crystal & symmetry & method & net magnetic moment μ [μB/atom] \\
\hline
monoclinic O$_{2}$Tc & - & r2SCAN meta-GGA & 0.00 \\
La4InBiO & Cmcm & r2SCAN+rVV10 & 0.22 \\
InNbO$_{3}$ & Cc & r2SCAN meta-GGA & 0.00 \\
Al$_{7}$GaZn$_{4}$ & P3m1 & r2SCAN meta-GGA & 0.00 \\